First-principles data

r²SCAN+rVV10 predicts that NdSBr in No. 14 (remark: 4f moments left out) has a total spin moment of 0.00 μB per formula unit.

r²SCANh gives PbIn31N32 in Pm-3m a total magnetic moment of 0.00 μB per formula unit.